sodium hexafluorophosphate [#225], conduction-band electrons by r2SCAN with spin–orbit coupling → thermoelectric power (TEP) at 300 K with doping of 1e+18 per cubic centimetre -438 μV K⁻¹, thermoelectric power (TEP) at 300 K with doping of 1e+19 per cubic centimetre -245 μV K⁻¹, thermoelectric power (TEP) at 300 K with doping of 1e+20 per cubic centimetre -86 μV K⁻¹
Ba<sub>2</sub>TiS<sub>4</sub> [#11] by r2SCAN+rVV10 → mean atoms-in-molecules (AIM) charge on Ba 1.51 e, mean atoms-in-molecules (AIM) charge on Ti 1.76 e, mean atoms-in-molecules (AIM) charge on S -1.19 e